DFT results

compound & space group & theory & width of hyperbolic range [eV] & mean interband ε2 from 800 to 2500 nm \\
\hline
YScRuIn & P4mm & r2SCAN & 0.00 & 24 \\
SrNi5Sn3 & Cmcm & r2SCAN & 0.00 & 39 \\
BaAu2In & Pnma & r2SCAN & 0.00 & 41 \\
V3Rh & Cmcm & r2SCAN & 0.00 & 79 \\
Ta3Nb2Au & P4/mmm & r2SCAN & 0.00 & 56 \\
LaAg3Al2 & P6/mmm & r2SCAN & 0.00 & 31 \\
Nb15Mo & Cmmm & r2SCAN & 0.00 & 17 \\
Ca2NiRhSn2 & Pmc21 & r2SCAN & 0.00 & 35 \\
KZr2Te6 & Amm2 & r2SCAN+rVV10 & 1.11 & 3.5 \\
Ba3Pd2Ag7 & R-3m & r2SCAN & 0.00 & 36 \\
Sr2PdPt4Ga3 & P-4m2 & r2SCAN & 0.00 & 46 \\
Ta5Mo3 & P2/m & r2SCAN & 0.00 & 40 \\
Nb13W3 & Amm2 & r2SCAN & 0.00 & 18 \\
Y3MgAl8 & R3m & r2SCAN & 0.00 & 45 \\
V2CoRh3 & Cmmm & r2SCAN & 0.00 & 56 \\
Y2Au4Zn3Al & P-4m2 & r2SCAN & 0.00 & 51 \\
AuGeBi & C2 & r2SCAN+rVV10 & 0.00 & 33 \\
TeSe & Cmcm & r2SCAN+rVV10 & 0.21 & 70 \\
Mg2Cu & Fddd & r2SCAN & 0.00 & 72 \\
Sc2Pt2Ga3Al & Cm & r2SCAN & 0.00 & 27 \\
Hf2Pt2CuZn & Ibam & r2SCAN & 0.00 & 39 \\
Pd2As & Amm2 & r2SCAN & 0.00 & 28 \\
Sc2NiIrAl4 & Amm2 & r2SCAN & 0.00 & 31 \\
Hf4ZnGaC2 & P-6m2 & r2SCAN & 0.00 & 27 \\